| Formula | Space group | Case | Functional | Remark | Result |
|---|---|---|---|---|---|
| barium aluminum niobate | #225 | fluorine at the oxygen position, in the growth that favours it most | r2SCAN with HSE06 band edges | further charges may be stable | formation energy with Fermi level at valence band top (charge +1) -2.48 eV; formation energy with Fermi level at valence band top (charge 0) 1.15 eV |
| enargite-type copper selenophosphate | - | native selenium interstitial, in the growth that favours it most | r2SCAN with HSE06 band edges | further charges may be stable | formation energy with Fermi level at valence band top (charge 0) 1.88 eV; formation energy with Fermi level at valence band top (charge -1) 3.12 eV; formation energy with Fermi level at valence band top (charge -2) 4.53 eV |
| Ba2Hf3O8 | C2/m | Hf vacancy, site 4h at 0 0.26 0.5, in the growth that favours it most | r2SCAN with HSE06 band edges | further charges may be stable | formation energy with Fermi level at valence band top (charge +4) 2.44 eV; formation energy with Fermi level at valence band top (charge +3) 2.32 eV; formation energy with Fermi level at valence band top (charge +2) 3.17 eV; formation energy with Fermi level at valence band top (charge +1) 4.06 eV; formation energy with Fermi level at valence band top (charge 0) 5.55 eV; formation energy with Fermi level at valence band top (charge -1) 7.19 eV |
| germanium(IV) selenide | #43 | vacancy on the germanium sublattice, site 8a at 0 0 0, in the growth that favours it most | r2SCAN+rVV10 with HSE06 band edges | further charges may be stable; From another starting structure this defect rearranged the whole cell, so a lower form exists, its energies are upper limits, and its levels may be wrong | formation energy with Fermi level at valence band top (charge +2) 0.37 eV; formation energy with Fermi level at valence band top (charge +1) 0.85 eV; formation energy with Fermi level at valence band top (charge 0) 1.37 eV; formation energy with Fermi level at valence band top (charge -1) 3.50 eV; formation energy with Fermi level at valence band top (charge -2) 5.33 eV; formation energy with Fermi level at valence band top (charge -3) 8.28 eV |